Compound & System & Method & Depth of the defect donor level from the conduction band edge (HSE06 hybrid functional) [eV] & HSE06 defect acceptor level above the VBM [eV] & Deepest defect transition level measured from the nearer of the VBM and CBM (HSE06) [eV] \\
\hline
beta-V2O5 & F in an interstitial position (F_i) & the study of a defect in HSE06 (on r2SCAN+rVV10's structures) & 1.12 & 2.28 & 1.17 \\